Simulation summary

Q: What does r²SCAN give for KEr2Cu3Se5 (space group Cmcm) (remark: 4f levels left out)?
A: The energy above the convex hull is 9 meV atom⁻¹ and the calculated density is 6.51 g/cm^3.

Task: estimate the r2SCAN+rVV10 result for 1T-PtSe2.
Answer: ΔHf -0.4 eV per atom

Task: estimate the r²SCAN result for BeP2 (space group P41212).
Answer: maximum longitudinal piezoelectric stress coefficient 0.00 C m⁻², largest longitudinal piezoelectric charge coefficient 0.0 pC/N, maximum shear piezoelectric coefficient d 0.0 pC/N, unsigned hydrostatic piezo coefficient dh 0.0 pC/N, longitudinal g_max 0.0 mV m/N and maximum thickness-mode electromechanical coupling coefficient k_t² 0.0 %

Task: estimate the r²SCAN result for AlMnP (space group No. 62).
Answer: average interband ε₂ between 800 and 2500 nm 27

Q: What does r²SCAN give for Y4Na5Si4O16F (space group No. 82)?
A: The specific isochoric heat capacity cv at T = 298 K is 0.643 J/g·K.

Q: What does r²SCAN give for Al13Ti4Zr3 (space group No. 123)?
A: The cell volume per atom is 17 Å^3/atom.

Task: estimate the r2SCAN+rVV10 result for KBN2H6 (space group No. 4).
Answer: conduction-band effective mass at 14° from [101] 0.69 mₑ, conduction-band effective mass at 13° from [10−1] 1.9 mₑ and electron m* (∥ b) 2.3 mₑ

Q: What does r²SCAN give for InTi2S (space group No. 160)?
A: The Ti 3d orbital occupancy per atom is 3.1, the Ti 3d-band center vs. EF (occupied states) is -2.21 eV, the In 5s orbital occupancy per atom is 1.2, the In 5s-band center vs. EF (occupied states) is -5.58 eV, the In 5p orbital occupancy per atom is 2.3 and the In 5p-band center vs. EF (occupied states) is -2.71 eV.

Task: estimate the r2SCAN+rVV10 with HSE06 band edges result for a Li interstitial (Li_{i}) in α-V2O5 (Δμ at the growth limit of lowest defect ΔHf) (remark: further charges may be stable).
Answer: ΔHf (EF = E_VBM + Eg/2) -0.58 eV

Q: What does GGA-PBEsol give for ZnCaBaCs2Se4 (space group No. 8) (under biaxial strain of +3% in the (010) plane)?
A: The energy difference ΔE with respect to the unstrained lattice is 5.313 meV atom⁻¹ and the mean biaxial stress (tension positive) is 0.764 GPa.

Task: estimate the r2SCAN+rVV10 with HSE06 band edges result for Au(111) in contact with Sr-ended SrHfO3(101).
Answer: Schottky barrier height for electrons 3.53 eV

Task: estimate the r2SCAN+rVV10 result for P63/mmc Mg(0001) on Pm-3n V3Sn(111), fit 4.
Answer: work of separation per unit area 2.18 J/m², shortest interatomic distance across the interface 2.72 Å and Φ(Mg) − Φ(V3Sn) -0.204 eV